Simulation summary

We ran r²SCAN+rVV10 on the (101) MnP-type palladium monogermanide surface and found that its surface energy is 1.45 J/m2.
When a sheet of InSe (two layers, turned 180°, Se over In) is calculated with r²SCAN, the valence band maximum below the vacuum level is 5.94 eV.
When TaOsIrBe [F-43m] is calculated with r²SCAN, the volume is 13.9 Å3/atom.
We ran r²SCAN on ZnB2C2 [Pnnm] and found that its density is 4.01 g/cc, its signed distance to the hull of all other phases (positive above) is 209 meV atom⁻¹ and its cohesion energy is 5.67 eV atom⁻¹.